Simulation summary

Cu6AuAl (P-6m2) / DFT (r2SCAN) / convex hull distance ΔE_hull: 25 meV atom⁻¹ / cohesive energy per atom: 3.90 eV atom⁻¹ / DOS(EF): 0.26 per eV per atom / unrenormalized Sommerfeld coefficient γ0: 4.88 mJ/(mol K²) / calculated density: 9.96 g/cc / formation enthalpy with spin-orbit coupling: -0.105 eV atom⁻¹
orthorhombic SnAu5Y6 (Cmmm, orthorhombic) / DFT (r2SCAN) / convex hull distance ΔE_hull: 65 meV atom⁻¹ / cohesive energy per atom: 4.64 eV atom⁻¹ / DOS(EF): 0.55 per eV per atom / unrenormalized Sommerfeld coefficient γ0: 15.5 mJ/(mol K²) / calculated density: 9.56 g/cc / formation enthalpy with spin-orbit coupling: -0.903 eV atom⁻¹
LaPt2CuGa (I-4m2) / DFT (r2SCAN) / convex hull distance ΔE_hull: 63 meV atom⁻¹ / cohesive energy per atom: 5.25 eV atom⁻¹ / DOS(EF): 0.44 per eV per atom / unrenormalized Sommerfeld coefficient γ0: 5.20 mJ/(mol K²) / calculated density: 11.48 g/cc / formation enthalpy with spin-orbit coupling: -0.824 eV atom⁻¹
tetragonal SnLaCa2O (P4/mmm, tetragonal) / DFT (r2SCAN) / convex hull distance ΔE_hull: 82 meV atom⁻¹ / cohesive energy per atom: 4.53 eV atom⁻¹ / DOS(EF): 0.58 per eV per atom / unrenormalized Sommerfeld coefficient γ0: 6.90 mJ/(mol K²) / calculated density: 4.94 g/cc / formation enthalpy with spin-orbit coupling: -1.688 eV atom⁻¹
tetragonal PtPd2Ni (P4mm, tetragonal) / DFT (r2SCAN) / convex hull distance ΔE_hull: 0.0 meV atom⁻¹ / cohesive energy per atom: 4.71 eV atom⁻¹ / DOS(EF): 0.71 per eV per atom / unrenormalized Sommerfeld coefficient γ0: 6.68 mJ/(mol K²) / calculated density: 13.8 g/cc / formation enthalpy with spin-orbit coupling: -0.069 eV atom⁻¹
orthorhombic FeNbB3 (Cmcm, orthorhombic) / DFT (r2SCAN) / convex hull distance ΔE_hull: 24 meV atom⁻¹ / cohesive energy per atom: 6.48 eV atom⁻¹ / DOS(EF): 0.30 per eV per atom / unrenormalized Sommerfeld coefficient γ0: 3.55 mJ/(mol K²) / calculated density: 6.82 g/cc
cubic PtPdK2Br6 (Fm-3m, cubic) / r2SCAN+rVV10 / convex hull distance ΔE_hull: 71 meV atom⁻¹ / cohesive energy per atom: 3.10 eV atom⁻¹ / DOS(EF): 0.21 per eV per atom / unrenormalized Sommerfeld coefficient γ0: 4.9 mJ/(mol K²) / calculated density: 5.16 g/cc / formation enthalpy with spin-orbit coupling: -0.962 eV atom⁻¹
monoclinic CaAsN (P21/m, monoclinic) / DFT (r2SCAN) / convex hull distance ΔE_hull: 68 meV atom⁻¹ / cohesive energy per atom: 4.04 eV atom⁻¹ / DOS(EF): 0.02 per eV per atom / unrenormalized Sommerfeld coefficient γ0: 0.15 mJ/(mol K²) / calculated density: 3.89 g/cc
monoclinic Bi4Pd2Ba3 (C2/m, monoclinic) / r2SCAN+rVV10 / convex hull distance ΔE_hull: 45 meV atom⁻¹ / cohesive energy per atom: 3.70 eV atom⁻¹ / DOS(EF): 0.44 per eV per atom / unrenormalized Sommerfeld coefficient γ0: 9.45 mJ/(mol K²) / calculated density: 8.55 g/cc / formation enthalpy with spin-orbit coupling: -0.831 eV atom⁻¹
tetragonal AlRbSi (P4/nmm, tetragonal) / DFT (r2SCAN) / convex hull distance ΔE_hull: 0.0 meV atom⁻¹ / cohesive energy per atom: 3.12 eV atom⁻¹ / DOS(EF): 0.16 per eV per atom / unrenormalized Sommerfeld coefficient γ0: 1.11 mJ/(mol K²) / calculated density: 2.87 g/cc
tetragonal GaPd4Sr2Sb3 (P-4m2, tetragonal) / DFT (r2SCAN) / convex hull distance ΔE_hull: 24 meV atom⁻¹ / cohesive energy per atom: 3.87 eV atom⁻¹ / DOS(EF): 0.53 per eV per atom / unrenormalized Sommerfeld coefficient γ0: 12.5 mJ/(mol K²) / calculated density: 7.66 g/cc / formation enthalpy with spin-orbit coupling: -0.821 eV atom⁻¹
orthorhombic Ni3AsS (Pmc21, orthorhombic) / DFT (r2SCAN) / convex hull distance ΔE_hull: 42 meV atom⁻¹ / cohesive energy per atom: 4.28 eV atom⁻¹ / DOS(EF): 0.73 per eV per atom / unrenormalized Sommerfeld coefficient γ0: 8.65 mJ/(mol K²) / calculated density: 6.83 g/cc
hexagonal Ga6PdGe2 (P-62m, hexagonal) / DFT (r2SCAN) / convex hull distance ΔE_hull: 147 meV atom⁻¹ / cohesive energy per atom: 3.22 eV atom⁻¹ / DOS(EF): 0.37 per eV per atom / unrenormalized Sommerfeld coefficient γ0: 7.92 mJ/(mol K²) / calculated density: 6.98 g/cc
monoclinic Ru3CrTa6 (P21/m, monoclinic) / DFT (r2SCAN) / convex hull distance ΔE_hull: 27 meV atom⁻¹ / cohesive energy per atom: 7.31 eV atom⁻¹ / DOS(EF): 0.32 per eV per atom / unrenormalized Sommerfeld coefficient γ0: 7.5 mJ/(mol K²) / calculated density: 15.08 g/cc / formation enthalpy with spin-orbit coupling: -0.309 eV atom⁻¹
tetragonal Pd7Fe (I4/mmm, tetragonal) / DFT (r2SCAN) / convex hull distance ΔE_hull: 5 meV atom⁻¹ / cohesive energy per atom: 4.28 eV atom⁻¹ / DOS(EF): 0.73 per eV per atom / unrenormalized Sommerfeld coefficient γ0: 13.84 mJ/(mol K²) / calculated density: 11.34 g/cc
cubic InZnAu (F-43m, cubic) / DFT (r2SCAN) / convex hull distance ΔE_hull: 28 meV atom⁻¹ / cohesive energy per atom: 2.66 eV atom⁻¹ / DOS(EF): 0.33 per eV per atom / unrenormalized Sommerfeld coefficient γ0: 2.37 mJ/(mol K²) / calculated density: 10.02 g/cc / formation enthalpy with spin-orbit coupling: -0.245 eV atom⁻¹
monoclinic RuMnCa2O6 (P21/m, monoclinic) / r2SCAN+U / convex hull distance ΔE_hull: 7 meV atom⁻¹ / DOS(EF): 0.07 per eV per atom / unrenormalized Sommerfeld coefficient γ0: 1.6 mJ/(mol K²) / calculated density: 4.91 g/cc
tetragonal Ni9EuSi2 (I41/amd, tetragonal) / DFT (r2SCAN) / convex hull distance ΔE_hull: 0.0 meV atom⁻¹ / cohesive energy per atom: 4.82 eV atom⁻¹ / DOS(EF): 1.08 per eV per atom / unrenormalized Sommerfeld coefficient γ0: 30.6 mJ/(mol K²) / calculated density: 8.41 g/cc
hexagonal Ir2ZrK3O9 (P63/mmc, hexagonal) / DFT (r2SCAN) / convex hull distance ΔE_hull: 11 meV atom⁻¹ / cohesive energy per atom: 4.98 eV atom⁻¹ / DOS(EF): 0.40 per eV per atom / unrenormalized Sommerfeld coefficient γ0: 14.2 mJ/(mol K²) / calculated density: 5.96 g/cc / formation enthalpy with spin-orbit coupling: -1.788 eV atom⁻¹
monoclinic MgSc4Y5 (P2/m, monoclinic) / DFT (r2SCAN) / convex hull distance ΔE_hull: 50 meV atom⁻¹ / cohesive energy per atom: 3.81 eV atom⁻¹ / DOS(EF): 0.88 per eV per atom / unrenormalized Sommerfeld coefficient γ0: 20.6 mJ/(mol K²) / calculated density: 3.71 g/cc
Mg2IrZn6 (P42/mnm) / DFT (r2SCAN) / convex hull distance ΔE_hull: 118 meV atom⁻¹ / cohesive energy per atom: 2.30 eV atom⁻¹ / DOS(EF): 0.25 per eV per atom / unrenormalized Sommerfeld coefficient γ0: 5.40 mJ/(mol K²) / calculated density: 7.94 g/cc / formation enthalpy with spin-orbit coupling: -0.143 eV atom⁻¹
orthorhombic NiAg5Br8 (Immm, orthorhombic) / r2SCAN+U+rVV10 / convex hull distance ΔE_hull: 16 meV atom⁻¹ / DOS(EF): 0.39 per eV per atom / unrenormalized Sommerfeld coefficient γ0: 12.9 mJ/(mol K²) / calculated density: 5.87 g/cc
orthorhombic GaLa2Ca (Cmcm, orthorhombic) / DFT (r2SCAN) / convex hull distance ΔE_hull: 100 meV atom⁻¹ / cohesive energy per atom: 3.48 eV atom⁻¹ / DOS(EF): 0.88 per eV per atom / unrenormalized Sommerfeld coefficient γ0: 8.24 mJ/(mol K²) / calculated density: 4.73 g/cc
tetragonal Al5Ga2La2 (P4/mmm, tetragonal) / DFT (r2SCAN) / convex hull distance ΔE_hull: 94 meV atom⁻¹ / cohesive energy per atom: 3.93 eV atom⁻¹ / DOS(EF): 0.27 per eV per atom / unrenormalized Sommerfeld coefficient γ0: 5.58 mJ/(mol K²) / calculated density: 4.84 g/cc
monoclinic Au6Pd2Mn3 (C2/m, monoclinic) / DFT (r2SCAN) / convex hull distance ΔE_hull: 82 meV atom⁻¹ / cohesive energy per atom: 3.74 eV atom⁻¹ / DOS(EF): 0.28 per eV per atom / unrenormalized Sommerfeld coefficient γ0: 7.3 mJ/(mol K²) / calculated density: 13.67 g/cc / formation enthalpy with spin-orbit coupling: -0.260 eV atom⁻¹
orthorhombic In3Pt4La2 (Cmce, orthorhombic) / DFT (r2SCAN) / convex hull distance ΔE_hull: 31 meV atom⁻¹ / cohesive energy per atom: 5.14 eV atom⁻¹ / DOS(EF): 0.50 per eV per atom / unrenormalized Sommerfeld coefficient γ0: 10.71 mJ/(mol K²) / calculated density: 12.01 g/cc / formation enthalpy with spin-orbit coupling: -0.919 eV atom⁻¹
Mo4GaSiC2 (P-6m2) / DFT (r2SCAN) / convex hull distance ΔE_hull: 120 meV atom⁻¹ / cohesive energy per atom: 5.78 eV atom⁻¹ / DOS(EF): 0.51 per eV per atom / unrenormalized Sommerfeld coefficient γ0: 9.68 mJ/(mol K²) / calculated density: 8.04 g/cc
La2Si (Pnma) / DFT (r2SCAN) / convex hull distance ΔE_hull: 13 meV atom⁻¹ / cohesive energy per atom: 4.76 eV atom⁻¹ / DOS(EF): 0.53 per eV per atom / unrenormalized Sommerfeld coefficient γ0: 3.75 mJ/(mol K²) / calculated density: 5.59 g/cc
CaRh6P4 (P-6m2) / DFT (r2SCAN) / convex hull distance ΔE_hull: 41 meV atom⁻¹ / cohesive energy per atom: 5.31 eV atom⁻¹ / DOS(EF): 0.47 per eV per atom / unrenormalized Sommerfeld coefficient γ0: 12.3 mJ/(mol K²) / calculated density: 8.37 g/cc
orthorhombic Ga4CuRuSc2 (Amm2, orthorhombic) / DFT (r2SCAN) / convex hull distance ΔE_hull: 28 meV atom⁻¹ / cohesive energy per atom: 4.27 eV atom⁻¹ / DOS(EF): 0.52 per eV per atom / unrenormalized Sommerfeld coefficient γ0: 9.84 mJ/(mol K²) / calculated density: 6.81 g/cc
CsRb2CeCl8 (P2/m) / r2SCAN+rVV10 / convex hull distance ΔE_hull: 43 meV atom⁻¹ / cohesive energy per atom: 3.61 eV atom⁻¹ / DOS(EF): 0.07 per eV per atom / unrenormalized Sommerfeld coefficient γ0: 2.2 mJ/(mol K²) / calculated density: 3.25 g/cc
rhombohedral AlNi4Si3 (R3, rhombohedral) / DFT (r2SCAN) / convex hull distance ΔE_hull: 39 meV atom⁻¹ / cohesive energy per atom: 5.02 eV atom⁻¹ / DOS(EF): 0.24 per eV per atom / unrenormalized Sommerfeld coefficient γ0: 4.56 mJ/(mol K²) / calculated density: 6.39 g/cc